Simulation summary

Rb2KAlH6 in Fm-3m by r2SCAN shifted to the HSE06 gap -> RI (long-wavelength limit) 1.71, high-frequency relative permittivity 2.92, n(589 nm) 1.75, Abbe value 27, direct absorption onset at α = 1 μm⁻¹ 4.85 eV, calculated absorption onset energy minus bandgap 0.87 eV
hexagonal InN(11-20)/zircon-type TaBO4(100) interface by r2SCAN+rVV10 with HSE06 band edges -> VBO (InN relative to TaBO4) 2.24 eV, CBO (InN relative to TaBO4) -2.37 eV
Rh5Ga2Ge in #55, neutral Ge-on-Ga antisite (Ge_Ga), vs. pure elements, 32 atoms/cell by PBEsol -> ΔE_f 0.13 eV
Ba2In3GaAl4 in P-4m2 by r²SCAN -> V_zz at the Ba nucleus 3.06 ×10²¹ V/m², η_Q(Ba) 0.11, magnitude of C_Q(Ba) 17.5 MHz, frequency of the uppermost Ba NQR line 8.76 MHz, V_zz at the Ga nucleus -7.21 ×10²¹ V/m², η_Q(Ga) 0.00
Zr4CN in Imma by r²SCAN -> plasma frequency 3.19 eV, v_F,rms 4.05 ×10⁵ m/s, ρλ 20.3 ×10⁻¹⁶ Ω m², smallest principal plasma frequency 3.13 eV, maximum plasma frequency 3.26 eV, ρλ along the most favorable axis 19.7 ×10⁻¹⁶ Ω m²
TaAu2(11-21) slab in #191 by r²SCAN -> surface energy per unit area 1.80 J m-2
C5H5ClN4 in #64 by r2SCAN+rVV10 -> hole mass along the a-axis 0.99 m_e, c-axis hole effective mass 17 m_e, hole eff. mass (b direction) 18 m_e
MnIn2HfO6 in R3 by r2SCAN+U -> second-order elastic constant C15 -0.7 GPa
Ca2Ir2ZnIn3 in #8 by r²SCAN -> reflectance at 450 nm 46 %, reflectance at 550 nm 54 %, reflectance at 633 nm 55 %, reflectance at 650 nm 55 %
P-3m1 La2O3(0001) on P3121 BaZnO2(10-10) by r2SCAN+rVV10 -> work of separation 1.19 J m-2, shortest distance across the interface 1.94 Å, interfacial dipole energy -0.234 eV
SrCa2IrO5 in #71 by r²SCAN -> dE_g/dP -6.8 meV/GPa, calculated slope of E_g versus the natural logarithm of volume 0.94 eV, calculated change in the smallest direct energy gap per unit volumetric strain 0.76 eV, slope of ln(magnetic moment) vs. ln(volume) 1.72, incompressibility K 138 GPa
KGdW in #15, at a temperature of 600 K by r²SCAN -> κ_lat 1.5 W/m·K, isotopically pure κ_ph 1.5 W/m·K, κ_L at 100 nm grain size 1.4 W/m·K, thermal diffusivity α (lattice only) 0.53 mm²/s, C_V 2.83 MJ/(m³ K), heat-capacity-weighted anharmonic linewidth (% of frequency) 4.3